DFT results

zinc aluminum gallium oxide glass (Zn0.4Al0.31Ga0.29O1.3)
functional: r²SCAN+rVV10
remark: a learned potential made the glass
vibrational entropy at 300 K: 2.29 k_B per atom
zero-point energy: 73.3 meV/atom

BiGaSc4O in Cmcm
functional: DFT-r2SCAN
energy above hull: 88 meV/atom
cohesive energy: 4.78 eV/atom
states at Fermi level: 0.57 per eV per atom
unenhanced Sommerfeld coefficient: 9.38 mJ/(mol K²)
density: 5.68 g/cm³
formation energy with spin-orbit coupling: -1.331 eV/atom

half-Heusler TiCoAs in F-43m
functional: DFT-PBEsol
lowest optical phonon at the zone centre (negative if imaginary): 258.1 cm⁻¹
mean electronic relative permittivity: 18.97
mean linear thermal expansion coefficient at 300 K: 7.482 10⁻⁶/K
mean Grüneisen parameter at 300 K: 1.555
heat capacity at constant pressure at 300 K: 67.56 J/(mol K)
entropy at 298.15 K: 72.69 J/(mol K)

Pt2V3Ti3 in Pmm2
functional: DFT-r2SCAN
energy above hull: 6 meV/atom
cohesive energy: 5.53 eV/atom
states at Fermi level: 0.54 per eV per atom
unenhanced Sommerfeld coefficient: 10.24 mJ/(mol K²)
density: 9.67 g/cm³
formation energy with spin-orbit coupling: -0.613 eV/atom

amorphous Sb60Te40
functional: r²SCAN+rVV10
remark: a learned potential made the glass
vibrational entropy at 300 K: 6.01 k_B per atom
zero-point energy: 17.2 meV/atom

amorphous Al54B46 oxide
functional: r²SCAN+rVV10
remark: a learned potential made the glass
vibrational entropy at 300 K: 1.53 k_B per atom
zero-point energy: 109 meV/atom

Fe5Sb2 in Ibam
functional: DFT-r2SCAN
energy above hull: 86 meV/atom
cohesive energy: 3.97 eV/atom
states at Fermi level: 0.49 per eV per atom
unenhanced Sommerfeld coefficient: 8.12 mJ/(mol K²)
density: 8.35 g/cm³
formation energy with spin-orbit coupling: 0.089 eV/atom

cubic niobium-three-tin (Nb3Sn)
functional: r²SCAN, harmonic
ratio of the lowest phonon gap's upper edge to its lower (1 if there is no gap) by r2SCAN: 1
zero-point energy by r2SCAN: 26.4 meV per atom
vibrational entropy at 298 K by r2SCAN: 146.4 J/(mol K)